Computed values

We ran r²SCAN on SmPtP (space group P-6m2) and found that its nearest-neighbour Pt–P distance is 2.39 Å and its nearest-neighbour Sm–Pt distance is 3.12 Å.